DFT results

crystal & space group & functional & remark & result \\
\hline
Y$_2$ZnIn & P4/mmm & r2SCAN & - & ω$_p$ 3.63 eV; RMS Fermi velocity 4.18 ×10⁵ m/s; bulk resistivity × electron mean free path 18.9 ×10⁻¹⁶ Ω m²; ω$_p$,min 3.36 eV; maximum plasma energy ħω_p 3.75 eV; resistivity scaling figure of merit ρλ for the best axis 18.1 ×10⁻¹⁶ Ω m² \\
ZnBeTe2 & P-4m2 & r2SCAN+rVV10 shifted to the HSE06 gap & - & calculated E$_{onset}$ − E$_g$ 0.54 eV; threshold energy for direct absorption of 10 per micrometer 3.76 eV; direct contribution to the absorption coefficient at 589 nm 0.00 per μm; ideal solar conversion efficiency of a 0.5 micron thick PV cell without phonon-assisted absorption 3.8 % \\
Ga$_3$PTe$_3$ & Cm & r2SCAN + SOC & The undoped crystal's own electrons and holes change the coefficient by 10 μV/K or more up to 10¹⁹ per cm³ at 300 K, up to 10²⁰ at 600 K and up to 10²⁰ at 900 K, and the second set's often at heavier doping and lower temperature too. Those values, of which some even have their sign reversed, hang on the gap, and on giving electrons and holes the same relaxation time. r2SCAN usually makes a gap too narrow. HSE06 gives these bands a gap of 0.38 eV & conductivity-to-relaxation-time ratio (undoped, most conductive direction, 300 K) 0.68 ×10¹⁸ per Ω m s; conductivity-to-relaxation-time ratio (undoped, most conductive direction, 600 K) 3.3 ×10¹⁸ per Ω m s; conductivity-to-relaxation-time ratio (undoped, most conductive direction, 900 K) 8.2 ×10¹⁸ per Ω m s; second-largest eigenvalue of the σ/τ tensor at zero doping and 300 K 0.45 ×10¹⁸ per Ω m s; second-largest eigenvalue of the σ/τ tensor at zero doping and 600 K 2.4 ×10¹⁸ per Ω m s; second-largest eigenvalue of the σ/τ tensor at zero doping and 900 K 5.9 ×10¹⁸ per Ω m s \\
CaMoN2 & P63/mmc & r2SCAN + SOC & - & valence-band spin splitting 0.00 meV; valence-band linear Rashba/Dresselhaus spin-splitting coefficient 0.00 eV Å; CB spin splitting 0.00 meV; CB spin-splitting coefficient α 0.00 eV Å \\